DFT results

Task: estimate the BEEF-vdW result for V4AlInC2 [P-3m1, no. 164] (2/2 SL).
Answer: mean density of states in a window of roughly ±0.4 eV centred on E_F 0.652 states/eV per atom

Task: estimate the r2SCAN meta-GGA result for NbO2 [I4_1/amd, no. 141].
Answer: ρλ along the worst axis 74.2 ×10⁻¹⁶ Ω m²

Q: What does r2SCAN+rVV10 give for Ba2C2At [C2/c]?
A: The ε_2^inter(0.5 eV) is 6.8, the ε_2^inter(0.75 eV) is 4.8, the ε_2^inter(1 eV) is 2.5, the ε_2^inter(1.25 eV) is 4.6, the ε_2^inter(1.5 eV) is 3.5 and the ε_2^inter(2 eV) is 2.4.

Q: What does sX-LDA give for CaLiGa3 [I-4m2] (-4.5% uniaxial strain along [100])?
A: The computed band gap is 0.00 eV.

Task: estimate the r2SCAN+rVV10 result for AgCSO3F3 [R-3].
Answer: elastic modulus c11 23.2 GPa, elastic modulus c12 10.3 GPa, elastic modulus c13 13.5 GPa, elastic modulus c33 35.9 GPa, elastic modulus c44 4.9 GPa and elastic modulus c14 0.7 GPa

Q: What does r2SCAN+rVV10 shifted to the HSE06 gap give for Rb2Cu2USe4 [C2/m, no. 12]?
A: The refractive index approximately perpendicular to (001) at a wavelength of 589 nm is 2.44, the principal refractive index at 589 nm (3° from a) is 3.04 and the b-axis refractive index at 589 nm is 3.21.

Q: What does r2SCAN meta-GGA give for the (001) face of K2UW2O10 [Pnma, no. 62] (on: anion)?
A: The ΔE_H* (anion site) is -0.25 eV.

Task: estimate the DFT (PBEsol) result for FrScO2 [P6_3/mmc, no. 194].
Answer: lowest zone-centre optic mode frequency (negative when imaginary) 35.50 cm-1, average ε_∞ 4.979, long-wavelength index of refraction (isotropic average) 2.231 and Δn (n_e − n_o) -0.134